Formula	Symmetry	Theory	Remark	Result
Hf3CrS8	R-3m, No. 166	r2SCAN+rVV10	-	Fermi-level density of states 0.50 per eV per atom
W3Ta	P2/m, No. 10	optB88-vdW	-	atomic volume 16.5 Å³ per atom
Ga6Ag8Mg	R-3, No. 148	DFT-r2SCAN	-	real part of the dielectric constant at a wavelength of 633 nm -24; ε″(633 nm) 19
fcc Ag (110) on a zircon-type CaCrO4 (101) substrate, lattice match 4	-	r2SCAN+rVV10 with HSE06 band edges	this method failed a lab check: a barrier's change between two metals on one substrate	n-SBH 0.297 eV; p-SBH 3.26 eV